r²SCAN+U run on Ba4YMn3O12 [No. 166] finished: electronic density of states at the Fermi level N(E_F) = 0.55 per eV per atom
r²SCAN + SOC run on CsLiRuF6 [No. 149] finished: magnetocrystalline anisotropy constant = -7.24 MJ/m³, magnetocrystalline anisotropy (MCA) = -7.2 meV per magnetic atom, spin magnetization = 0.15 T
r²SCAN run on NbFe2Pt [No. 123] finished: imaginary part of the interband dielectric function at 3 eV = 28, imaginary part of the interband dielectric function at 5 eV = 7.3
r²SCAN run on Ir2Ni [No. 164], -1.5% biaxial strain parallel to (11-20) finished: atomic volume = 13 Å3/atom
HSE run on a-TiO2, Ag in an interstitial position (Ag_{i}), site-to-site average (remark: this method failed its lab check; a learned potential made the glass; the carrier often lies away from the defect) finished: (+/0) donor level above the valence band = 3.61 eV, donor ionization energy (+/0) = 0.63 eV, acceptor ionization energy (0/-) = 3.58 eV, (0/-) acceptor level below the conduction band = 0.66 eV, (+/-) transition level above the valence band = 3.60 eV, (+/-) transition level below the conduction band = 0.64 eV
vdW-DF2 run on MgScBi [P4/nmm] finished: density of states N(E) averaged over approximately E_F ± 0.2 eV = 0.665 states/eV per atom
rev-vdW-DF2 run on CaPbTl2Se2Br2 [No. 160] finished: formation energy from the elements = -1.1 eV atom⁻¹
r²SCAN run on YPdTeO6 [No. 163] finished: electron density-of-states effective mass = 14 mₑ, effective DOS N_c (T = 300 K) = 1.3e+21 per cm³, CB1–CB2 separation within the CBM spin channel = 0.25 eV, effective mass of holes = 6.0 mₑ, valence-band density-of-states effective mass = 6.1 mₑ, N_V (300 K) = 3.8e+20 per cm³
r²SCAN run on LaCo2Ge2 [I4/mmm], (105) surface finished: work function φ = 3.4 eV
r²SCAN run on Ca3PtIn3Si2 [No. 189] finished: imaginary part of the interband dielectric function at 3 eV = 14, imaginary part of the interband dielectric function at 5 eV = 5.8
HSE run on Re5Ag3 [No. 35], lattice fixed to that of Nb5Ag3 finished: density of states N(E) averaged over approximately E_F ± 0.2 eV = 0.776 states/eV per atom
r²SCAN run on Ca2Ag2Zn15 [No. 166] finished: Drude plasma frequency = 5.10 eV, rms electron group velocity at E_F = 7.27 ×10⁵ m/s, interconnect figure of merit ρλ = 15.0 ×10⁻¹⁶ Ω m², lowest plasma frequency ω_p = 4.56 eV, maximum plasma frequency = 6.04 eV, ρλ product along the best axis = 11.4 ×10⁻¹⁶ Ω m²
r²SCAN+D4 run on Sb4TeS5 [No. 31] finished: K_0 = 21 GPa
r²SCAN run on In2MoO6 [No. 60] finished: atomic volume = 12 Å3/atom
PET-OMat-S (machine-learned potential) run on CsKIn2O2 [No. 8] finished: softest optical mode frequency at q = 0 (negative if unstable) = 48.87 cm-1
r²SCAN+rVV10 run on InTiS2 [No. 156] finished: R at λ = 450 nm = 43 %, R at λ = 550 nm = 49 %, R at λ = 633 nm = 51 %, R at λ = 650 nm = 51 %
GGA-PBEsol run on GaAs, sheared by +6.75% between the [001] and [110] axes finished: softest optical mode frequency at q = 0 (negative if unstable) = 252.0 cm-1
r²SCAN run on Gd2Ir2Be [No. 71] finished: V_zz(Gd) = -14.0 ×10²¹ V/m², asymmetry parameter of the electric field gradient at Gd = 0.46, absolute value of eQV_zz/h at the gadolinium nucleus = 429 MHz, highest Gd NQR frequency = 222 MHz, V_zz(Be) = 0.75 ×10²¹ V/m², asymmetry parameter of the electric field gradient at Be = 0.42
r²SCAN run on BaY2ZnO5 [Pnma] finished: mean coefficient of linear thermal expansion at 100 K = 5.9 10⁻⁶/K, mean coefficient of linear thermal expansion at 200 K = 9.6 10⁻⁶/K, mean coefficient of linear thermal expansion at 300 K = 11.1 10⁻⁶/K, mean coefficient of linear thermal expansion at 400 K = 11.8 10⁻⁶/K, mean coefficient of linear thermal expansion at 500 K = 12.1 10⁻⁶/K, mean coefficient of linear thermal expansion at 700 K = 12.5 10⁻⁶/K
HSE run on K2TlRhCl6 [No. 148] finished: computed bandgap = 2.9 eV
an index that was given by hand run on Mg2ZnN2 [Ibca], gap: HSE06, wavelength: 193, period: 100, width: 30, height: 150 (remark: with an index that was given by hand) finished: polarization extinction ratio (PER) of the wire grid at 193 nm = 56.5 dB, 193 nm transmittance as a wire-grid polarizer = 28 %, refractive index n of the film at 193 nm = 2.21, film extinction coefficient at 193 nm = 1.19
r²SCAN run on KTl [Cmce] finished: hydrostatic pressure coefficient of the energy gap = -110 meV/GPa, computed derivative of the band gap with respect to ln V = 1.29 eV, computed derivative of the smallest direct gap with respect to ln V = 1.21 eV, K = 11.7 GPa
r²SCAN run on Cr2CoP3 [No. 62] finished: formation energy from the elements = -0.5 eV atom⁻¹
r²SCAN run on Ag2BeGeS4 [No. 82] finished: strongest infrared line wavenumber = 512 cm-1, band strength A of the most intense IR absorption = 1155 km/mol, sum of IR intensities = 2875 km/mol, ω_LO,max = 542 cm-1
r²SCAN run on Sr2TcO4 [No. 139] finished: u_rms,∥c(Sr, 298 K) = 0.067 angstrom, square root of the mean-square displacement (MSD) of Sr along an axis normal to c at 298 K = 0.087 angstrom, u_rms,∥c(Tc, 298 K) = 0.059 angstrom, square root of the mean-square displacement (MSD) of Tc along an axis normal to c at 298 K = 0.049 angstrom, u_rms,∥c(O, 298 K) = 0.087 angstrom, square root of the mean-square displacement (MSD) of O along an axis normal to c at 298 K = 0.094 angstrom
vdW-DF2 run on NbAl [No. 227] finished: softest optical mode frequency at q = 0 (negative if unstable) = 187.3 cm-1
MACE-MPA-0 (machine-learned potential) run on BaSr2CaPd [No. 123] finished: Voigt–Reuss–Hill shear modulus = 9.63 GPa, VRH Young's modulus = 24.77 GPa, elastic stiffness constant C11 = 39.47 GPa, elastic stiffness constant C12 = 9.32 GPa, elastic stiffness constant C13 = 12.07 GPa, elastic stiffness constant C33 = 29.12 GPa
HSE06 with r²SCAN's spin-orbit shift run on monolayer CaI2 stacked on monolayer WSe2 finished: computed E_g(WSe2) = 1.72 eV, computed E_g(CaI2) = 4.65 eV
r²SCAN run on Li4SeS [No. 123] finished: electron density-of-states effective mass = 0.39 mₑ, effective DOS N_c (T = 300 K) = 6.2e+18 per cm³, energy offset of the second conduction band from the first = 0.28 eV, effective mass of holes = 1.0 mₑ, valence-band density-of-states effective mass = 2.6 mₑ, N_V (300 K) = 1.1e+20 per cm³
GGA-PBEsol run on Fe3Co2Ni3 [No. 99] finished: elastic stiffness constant C13 = 159.4 GPa, elastic stiffness constant C33 = 281.9 GPa, elastic stiffness constant C44 = 107.9 GPa, max. atomic spin moment m_s = 2.537 μ_B, Voigt-Reuss-Hill Poisson ratio ν_VRH = 0.350, speed of sound (longitudinal, polycrystalline) = 5.770 km/s
HISS run on CdAl4Sb4S [No. 160] finished: computed E_g (direct) = 1.649 eV, hole eff. mass (directional harmonic avg.) = 0.254 mₑ
r²SCAN run on Cu2InAlS4 [No. 82], evaluated at temperature T = 300 K finished: κ_lat (a axis) = 6.4 W/m·K, phonon thermal conductivity along b = 6.4 W/m·K, lattice thermal conductivity along the c axis = 5.9 W/m·K